According to Boltzmann equation in the hybrid HSE06, CaB2C2 [I4/mcm, no. 140] has a relative coherence contribution to the lattice thermal conductivity at room temperature (BTE, HSE06) of 1.04 %, a max/min LTC anisotropy at room temperature (DFT-HSE06 + BTE) of 3.33, a lattice thermal conductivity along the least conductive direction at room temperature (BTE, HSE06) of 14.17 W m-1 K-1, a mean relative phonon linewidth at room temperature (BTE, HSE06) of 0.53 % and an average lattice thermal conductivity at room temperature (HSE06) of 36.1 W m-1 K-1.